Computed values

When Th2O2NF (Pmmn) is calculated with DFT (r2SCAN), the total magnetic moment is 0.00 μB per formula unit. We ran DFT (r2SCAN) on LaIr5 (P6/mmm) and found that its total magnetic moment is 0.00 μB per formula unit.